rev-vdW-DF2 run on orthorhombic SnGeS₂ (Pmn2₁) finished: cell volume = 181.4 Å³, number of formula units Z = 2